First-principles data

Calculations on Al_Sn in kesterite CZTSe (space group No. 82) (growth conditions most conducive to defect formation) with r²SCAN with HSE06 band edges yield a formation energy with Fermi level in mid gap of 0.30 eV.
Calculations on tetragonal In1 Pt6 Ta1 (space group No. 123) with r²SCAN yield an elastic constant (C11) of 347 GPa, an elastic constant (C12) of 197 GPa, an elastic constant (C13) of 189 GPa, an elastic constant (C33) of 331 GPa, an elastic constant (C44) of 102 GPa and an elastic constant (C66) of 120 GPa.
Calculations on a Schottky pair in NaI (rock-salt) with r²SCAN yield a formation energy (far apart and fully charged) of 1.67 eV.
With r²SCAN, we obtain for Pd4AuSb (space group C2/m) a reflectance (450 nm) of 53 %, a reflectance (550 nm) of 59 %, a reflectance (633 nm) of 64 % and a reflectance (650 nm) of 64 %.
With r²SCAN, we obtain for cubic Mg1 Zn7 (space group No. 225) a unscreened plasma energy of free electrons of 10.07 eV, a lowest plasmon of 11.85 eV, a plasmonic quality −ε1/ε2 at 633 nm of 4.0, a sunlight absorbed by an opaque piece of 9 %, a daylight through a 10 nm film of 20 % and a mean interband ε2 from 800 to 2500 nm of 59.
Calculations on amorphous Ti₀.₄₉Nb₀.₂₉Si₀.₁₃Zr₀.₀₉ with r²SCAN (remark: a learned potential made the glass) yield a density of 5.877 g/cm³, a mean coordination of 12.237, a mean bond length of 2.933 Å and a formation energy of -0.108 eV/atom.
Calculations on monoclinic B2 O6 Pa1 Tl1 (space group No. 15) with r²SCAN+SOC yield a valence spin splitting of 0.00 meV, a valence spin splitting coefficient α of 0.00 eV Å, a conduction spin splitting of 0.00 meV and a conduction spin splitting coefficient α of 0.00 eV Å.
With r²SCAN, we obtain for tetragonal Ga1 Ir1 Mn1 V1 (space group No. 119) a nearest neighbours (Mn–Ga) of 2.67 Å, a nearest neighbours (V–Ir) of 2.67 Å and a nearest neighbours (V–Mn) of 2.67 Å.
Calculations on trigonal As3 Cd4 K3 La2 Se4 (space group No. 164) with r²SCAN yield a magnetic moment of 0.00 μB per atom.
With r²SCAN, we obtain for triclinic O10 Te2 V2 Zn1 (space group No. 2) (for T = 300 K) a cubic forces at classical thermal displacements percent of harmonic of 14, a four phonon percent of heat carrying phonons scattering of 9 and a tunnelling percent of conductivity of 15.
With r²SCAN+rVV10, we obtain for monoclinic Sb1 Sr1 Zn1 (space group No. 12) (for T = 300 K) a cubic forces at classical thermal displacements percent of harmonic of 19, a four phonon percent of heat carrying phonons scattering of 7 and a tunnelling percent of conductivity of 4.
With GGA-PBEsol, we obtain for the trigonal Mg2 Mo6 N12 V3(11-20) surface (space group No. 162) a surface energy of 2.22 J/m².